First-principles data

r²SCAN+rVV10 shifted to the HSE06 gap gives C18H28CoN6O12 (P-1) a direct absorption onset at α = 1 μm⁻¹ of 3.86 eV, a calculated energy difference ΔE (absorption onset minus band gap) of 0.09 eV, a direct absorption onset at α = 10 μm⁻¹ of 5.48 eV, a direct contribution to the absorption coefficient at 589 nm of 0.00 per μm and a maximum theoretical PV efficiency for a 0.5-micrometer-thick absorber (direct absorption only) of 0.1 %.
r²SCAN shifted to the HSE06 gap predicts that monoclinic GaPO4·H2O (C2/c) has a direct absorption onset at α = 1 μm⁻¹ of 7.56 eV, a calculated energy difference ΔE (absorption onset minus band gap) of 1.17 eV, a direct absorption onset at α = 10 μm⁻¹ of 8.14 eV, a direct contribution to the absorption coefficient at 589 nm of 0.00 per μm and a maximum theoretical PV efficiency for a 0.5-micrometer-thick absorber (direct absorption only) of 0.0 %.
r²SCAN+U shifted to the HSE06 gap predicts that Mg2FeTaO6 (R3) has a direct absorption onset at α = 1 μm⁻¹ of 4.16 eV, a calculated energy difference ΔE (absorption onset minus band gap) of 0.15 eV, a direct absorption onset at α = 10 μm⁻¹ of 4.27 eV, a direct contribution to the absorption coefficient at 589 nm of 0.00 per μm and a maximum theoretical PV efficiency for a 0.5-micrometer-thick absorber (direct absorption only) of 0.0 %.
r²SCAN+rVV10 shifted to the HSE06 gap gives monoclinic Ba2LaPaS6 (P21/c) a direct absorption onset at α = 1 μm⁻¹ of 3.35 eV, a calculated energy difference ΔE (absorption onset minus band gap) of 0.12 eV, a direct absorption onset at α = 10 μm⁻¹ of 3.49 eV, a direct contribution to the absorption coefficient at 589 nm of 0.00 per μm and a maximum theoretical PV efficiency for a 0.5-micrometer-thick absorber (direct absorption only) of 2.1 %.
r²SCAN shifted to the HSE06 gap gives GaOF (P21/c) a direct absorption onset at α = 1 μm⁻¹ of 5.12 eV, a calculated energy difference ΔE (absorption onset minus band gap) of 0.17 eV, a direct absorption onset at α = 10 μm⁻¹ of 6.26 eV, a direct contribution to the absorption coefficient at 589 nm of 0.00 per μm and a maximum theoretical PV efficiency for a 0.5-micrometer-thick absorber (direct absorption only) of 0.0 %.
r²SCAN shifted to the HSE06 gap predicts that triclinic Ba4(HF2)(PF6)3F4 (P-1) has a direct absorption onset at α = 1 μm⁻¹ of 8.99 eV, a calculated energy difference ΔE (absorption onset minus band gap) of 0.45 eV, a direct absorption onset at α = 10 μm⁻¹ of 10.70 eV, a direct contribution to the absorption coefficient at 589 nm of 0.00 per μm and a maximum theoretical PV efficiency for a 0.5-micrometer-thick absorber (direct absorption only) of 0.0 %.
r²SCAN+rVV10 shifted to the HSE06 gap gives C6H3Br3O2 (P212121) a direct absorption onset at α = 1 μm⁻¹ of 4.46 eV, a calculated energy difference ΔE (absorption onset minus band gap) of 0.26 eV, a direct absorption onset at α = 10 μm⁻¹ of 4.57 eV, a direct contribution to the absorption coefficient at 589 nm of 0.00 per μm and a maximum theoretical PV efficiency for a 0.5-micrometer-thick absorber (direct absorption only) of 0.0 %.
r²SCAN+U shifted to the HSE06 gap gives monoclinic Sr2Co(BO3)2 (C2/m) a direct absorption onset at α = 1 μm⁻¹ of 5.11 eV, a calculated energy difference ΔE (absorption onset minus band gap) of 0.44 eV, a direct absorption onset at α = 10 μm⁻¹ of 6.25 eV, a direct contribution to the absorption coefficient at 589 nm of 0.00 per μm and a maximum theoretical PV efficiency for a 0.5-micrometer-thick absorber (direct absorption only) of 0.0 %.